Computed values

Ca₃Ag₂Ge (P4/mmm) was studied in DFT-HSE06, where its cell volume equals 151.6 Å³, its number of formula units Z equals 1 and its volume per atom equals 25.27 Å³.
Within DFT-PBEsol, rock-salt titanium(III) nitride is found to have a cell volume (8 atoms) of 74.43 Å³.
Ti₃S₄Se₂ (P3m1) was studied in r2SCAN+rVV10, where its cell volume (9 atoms) equals 181.9 Å³.
Hf₃Zr₃Ir₄Cu₂ (C2/m) was studied in SevenNet-0 (machine-learned potential) (remark: doubtful: it relaxed to a cell whose proportions differ from the given one's by over 8%), where its cell volume equals 427.8 Å³, its number of atoms in the cell equals 24 and its volume per atom equals 17.82 Å³.
W₅Mo₃ (P2) was studied in DFT-r2SCAN, where its cell volume (8 atoms) equals 127.0 Å³ and its volume per atom equals 15.87 Å³.
HgVO₃ (P2₁/c) was studied in r2SCAN+rVV10, where its cell volume (20 atoms) equals 281.0 Å³.
ScZr₂Cu (Immm) was studied in DFT-r2SCAN, where its cell volume equals 164.1 Å³, its number of atoms in the cell equals 8 and its volume per atom equals 20.51 Å³.
Ta₂Ru (P3̄m1) was studied in DFT-r2SCAN, where its cell volume equals 97.85 Å³ and its number of formula units Z equals 2.
YNi₄Sn (Cmmm) was studied in WC, where its cell volume (12 atoms) equals 176.7 Å³.
Hg2Zn (Pnnm) was studied in DFT-r2SCAN, where its cell volume (Z = 2) equals 137.0 Å³.
MoV₃S₈ (C2/m) was studied in DFT (LDA), where its cell volume (24 atoms) equals 367.5 Å³.
Within DFT-PBE, KF₂ (P4/mmm) is found to have a cell volume (6 atoms) of 119.5 Å³.
BiAl₂S₄ (P4/nnc) was studied in DFT-r2SCAN, where its cell volume equals 693.8 Å³ and its number of formula units Z equals 4.
Within r2SCAN+rVV10, CsTlF₂ (P4mm) is found to have a cell volume (Z = 1) of 93.80 Å³.
Within DFT-HSE06, Na₃ScO₃ (Pm3̄m) is found to have a cell volume of 89.06 Å³ and a number of atoms in the cell of 7.
Ba2TiTaO6 (Fm-3m) was studied in MACE-MPA-0 (machine-learned potential), where its cell volume (40 atoms) equals 550.2 Å³.